r²SCAN+U predicts that monoclinic KFeVO4 [Cc] has a magnetic moment of 0.00 μB per formula unit.
r2SCAN gives rhombohedral Hf3WC4 [R-3m] a magnetic moment of 0.00 μB per formula unit.
r²SCAN+rVV10 predicts that KSrPO4 [Pnma] has a magnetic moment of 0.00 μB per formula unit.
r²SCAN+rVV10 gives monoclinic MgMn2Cl6 [C2/m] (remark: not the ground state) a magnetic moment of 10.00 μB per formula unit.
r²SCAN+rVV10 predicts that monoclinic Y3ZnTe [C2/m] has a magnetic moment of 0.00 μB per formula unit.
r2SCAN gives tetragonal FeCu2Al2 [I4/mmm] a magnetic moment of 0.00 μB per formula unit.
r2SCAN predicts that D03 Fe3Ge has a magnetic moment of 7.18 μB per formula unit.
r²SCAN+U gives MnGeTeO6 [P312] a magnetic moment of 0.00 μB per formula unit.
r2SCAN predicts that monoclinic ScZr6Fe2 [C2/m] has a magnetic moment of 0.00 μB per formula unit.
r2SCAN gives orthorhombic RuGa2 [Fddd] a magnetic moment of 0.00 μB per formula unit.
HISS predicts that orthorhombic Sr2GdO4 [Pbam] has a magnetic moment of 6.00 μB per formula unit.
HSE06 predicts that kagome-staircase Ni3V2O8 (remark: the magnetic order is undecided) has a magnetic moment of 2.00 μB per formula unit.
r2SCAN gives SrRuSi [P4/nmm] a magnetic moment of 0.00 μB per formula unit.
r2SCAN predicts that MgTiMoO6 [P3] has a magnetic moment of 0.00 μB per formula unit.
r2SCAN predicts that ZrMoN2 [P63/mmc] has a magnetic moment of 0.00 μB per formula unit.
r2SCAN gives tetragonal Hf4CoGa [I422] a magnetic moment of 0.52 μB per formula unit.
r²SCAN+U gives tetragonal TiV4O5 [I4/m] a magnetic moment of 0.00 μB per formula unit.
r2SCAN predicts that monoclinic Hf2Ni2P3 [C2/m] has a magnetic moment of 0.00 μB per formula unit.
r2SCAN predicts that YB3O6 [Cc] has a magnetic moment of 0.00 μB per formula unit.
PBE predicts that CsGaTe2 [C2] has a magnetic moment of 0.00 μB per formula unit.
r2SCAN predicts that rhombohedral NaZr2N2Cl2 [R-3m] has a magnetic moment of 0.00 μB per formula unit.
PBE predicts that orthorhombic Ca2FePtAs2 [Pmc21] has a magnetic moment of 0.00 μB per formula unit.
r²SCAN+rVV10 gives trigonal CuTiSe2 [P3m1] a magnetic moment of 1.0 μB per formula unit.
LDA predicts that Ca2VO4 [I4/mmm] (remark: other calculations of this phase find no net moment) has a magnetic moment of 0.81 μB per formula unit.
r2SCAN predicts that tetragonal Sc2Hf2Os3Pt [P4/mmm] has a magnetic moment of 0.00 μB per formula unit.
r²SCAN+rVV10 gives orthorhombic BaFe2S4 [Imm2] a magnetic moment of 0.00 μB per formula unit.
HSE06 gives LuFeC2 [P4/nmm] (remark: another spin order may be lower) a magnetic moment of 1.60 μB per formula unit.
r2SCAN gives Co2Cu3AgAl4 [Amm2] (remark: another spin order may be lower) a magnetic moment of 3.60 μB per formula unit.
r²SCAN+rVV10 predicts that monoclinic Cd2BeTe3 [P21/c] has a magnetic moment of 0.00 μB per formula unit.
HSE06 gives rhombohedral Ba2OsBiO6 [R-3] (remark: other calculations of this phase find no net moment) a magnetic moment of 3.0 μB per formula unit.
r²SCAN+D4 gives rhombohedral Bi2Se3 a magnetic moment of 0.00 μB per formula unit.
r2SCAN predicts that Heusler MnCo2Si [Fm-3m] has a magnetic moment of 5.01 μB per formula unit.